Simulation summary

## Li2AgYBr6 (space group C2)
r²SCAN+rVV10 shifted to the HSE06 gap results
direct absorption edge (α = 1 μm⁻¹): 4.99 eV
computed blueshift of the absorption onset from the bandgap: 0.25 eV
direct absorption edge (α = 10 μm⁻¹): 5.18 eV
absorption coefficient at 589 nm from direct transitions: 0.00 per μm
η_max of an ideal 0.5 μm thick solar cell (direct transitions only): 0.0 %